DFT results

Within r²SCAN+rVV10 with independent particles and G0W0's gap, at 589 nm, Tl2SeO4 [Pnma] (gap: G0W0, wavelength: 589, thickness: 500) is found to have a refractive index at 589 nm, if that lies below the direct gap of 1.98 and a birefringence at 589 nm, if that lies below the direct gap of 0.034. K2Mn(SO4)2·2H2O [P-1] was studied in rVV10, where its spin moment of Mn equals 4.16 μB. Within PBEsol, Lu1 O3 Sc1 [No. 11] is found to have a formation energy of -3.53 eV/atom. Within r2SCAN, Au3Sn6BiSb2 [C2/m] (+1.5% uniaxial strain along [001]) is found to have a lattice constant a of 7.286 Å, a lattice constant b of 12.71 Å, a lattice constant c of 7.225 Å, a density of 9.286 g/cm³, a mean distance to the nearest neighbour of 2.886 Å and a shortest distance from Sn to its first shell of neighbours of 2.814 Å.